Simulation summary

Calculations on hexagonal CoRu₇ in No. 187 with DFT-r2SCAN yield an elastic compliance sum S11 + S12 at 0 K of 1.60 1/TPa, an elastic compliance S13 at 0 K of -0.46 1/TPa and an elastic compliance S33 at 0 K of 1.90 1/TPa.
Calculations on rhombohedral BaNi₄O₈ in No. 166 with r2SCAN+U yield an elastic compliance sum S11 + S12 at 0 K of 3.50 1/TPa, an elastic compliance S13 at 0 K of -0.88 1/TPa and an elastic compliance S33 at 0 K of 7.41 1/TPa.